Within PET-MAD-S 1.6 (machine-learned potential), Cd₂AsCl (P3m1) is found to have a volume of the unit cell of 117.5 Å³, a number of atoms in the cell of 4 and a volume per atom of 29.37 Å³.
Ag₂InO₄ (I4₁/a) was studied in SevenNet-0 (machine-learned potential), where its volume of the unit cell equals 347.2 Å³ and its number of atoms in the cell equals 28.
Within LDA, MoVW2 (F-43m) is found to have a volume of the unit cell (16 atoms) of 233.9 Å³.
BaHg₂Tl₇ (P4/mmm) was studied in r2SCAN+rVV10, where its volume of the unit cell (Z = 1) equals 292.2 Å³.
BaCa₂PSb (P4mm) was studied in r²SCAN, where its volume of the unit cell (Z = 1) equals 191.7 Å³ and its volume per atom equals 38.34 Å³.
Within r²SCAN, Ca3Zn2Ge3 (Cmcm) is found to have a volume of the unit cell of 686.4 Å³ and a number of formula units Z of 4.
tetragonal zircon BiVO₄ (I4₁/amd) was studied in GGA-PBE, where its volume of the unit cell (Z = 4) equals 354.7 Å³.
TaRh2 (I41/amd) was studied in MACE-MPA-0 (machine-learned potential), where its volume of the unit cell (24 atoms) equals 364.8 Å³.
La₂O₂(SO₄) (C2/c) was studied in BEEF-vdW, where its volume of the unit cell (Z = 4) equals 511.6 Å³ and its volume per atom equals 14.21 Å³.
Within r²SCAN, AgTaO3 (Pm-3m) is found to have a volume of the unit cell of 62.22 Å³, a number of atoms in the cell of 5 and a volume per atom of 12.44 Å³.
Within HSE06, Ag₂Rh₂Pt₅ (Imm2) is found to have a volume of the unit cell of 274.6 Å³ and a number of formula units Z of 2.
Ti₂AuB₂ (Cmmm) was studied in SOGGA, where its volume of the unit cell equals 114.4 Å³ and its number of atoms in the cell equals 10.
Within revTPSS, ZrAu2 (I4/mmm) is found to have a volume of the unit cell (6 atoms) of 110.0 Å³.
NiRh₂S₄ (Imma) was studied in r²SCAN, where its volume of the unit cell equals 453.0 Å³ and its number of atoms in the cell equals 28.
BaAg₂PbS₃ (P2/m) was studied in HSE06, where its volume of the unit cell equals 351.5 Å³ and its number of atoms in the cell equals 14.
Mn₄Co₈Zn₃In (Pm3̄m) was studied in r²SCAN (remark: doubtful), where its volume of the unit cell (16 atoms) equals 195.5 Å³.
MoAl₅ (P6₃22) was studied in PET-OMAD-S (machine-learned potential), where its volume of the unit cell (12 atoms) equals 181.5 Å³.
Within r²SCAN, LiLuSe₂ (R3̄m) is found to have a volume of the unit cell (hexagonal axes) of 266.0 Å³ and a number of formula units Z of 3.
Within PET-OMat-S+D3(BJ) (machine-learned potential), matlockite-type YOCl is found to have a volume of the unit cell of 99.42 Å³, a number of atoms in the cell of 6 and a volume per atom of 16.57 Å³.
Within GGA-PBEsol, LuAu₂ (I4/mmm) is found to have a volume of the unit cell of 115.9 Å³, a number of formula units Z of 2 and a volume per atom of 19.32 Å³.
Within GGA-PBEsol, MnCu₄S₅ (I4̄) is found to have a volume of the unit cell (Z = 2) of 338.5 Å³ and a volume per atom of 16.93 Å³.
AcZrNbO₆ (P2₁/c) was studied in PBE0, where its volume of the unit cell (Z = 4) equals 524.9 Å³.
CaZn₃Al₂Ta₂O₁₂ (Pn3̄) was studied in r²SCAN, where its volume of the unit cell (40 atoms) equals 408.0 Å³ and its volume per atom equals 10.20 Å³.
orthorhombic PbBr₂ was studied in r2SCAN+rVV10, where its volume of the unit cell (12 atoms) equals 362.4 Å³ and its volume per atom equals 30.20 Å³.
Within r2SCAN+rVV10, TeOF₂ (Pnna) is found to have a volume of the unit cell of 272.8 Å³ and a number of formula units Z of 4.
Within GGA-PBEsol, Pt2NiCuAl6 (P3m1) is found to have a volume of the unit cell (Z = 1) of 149.9 Å³.
Sc6CoNi (Pmmm) was studied in GGA-PBEsol, where its volume of the unit cell equals 155.6 Å³ and its number of formula units Z equals 1.
Within r²SCAN, Pr2CuAg (P4/mmm) is found to have a volume of the unit cell (4 atoms) of 100.2 Å³.
Within r2SCAN+U, MnAs₂O₆ (P3̄1m) is found to have a volume of the unit cell of 94.41 Å³ and a number of atoms in the cell of 9.
Within LDA, In₄P₂AsSb (P4̄2m) is found to have a volume of the unit cell of 218.2 Å³, a number of formula units Z of 1 and a volume per atom of 27.28 Å³.
Within MACE-MPA-0 (machine-learned potential), Sc₂LuAl₃O₉ (Cmmm) is found to have a volume of the unit cell (30 atoms) of 293.5 Å³.
Sc₂Ni₅RhB₄ (Cmmm) was studied in r²SCAN, where its volume of the unit cell (24 atoms) equals 257.0 Å³.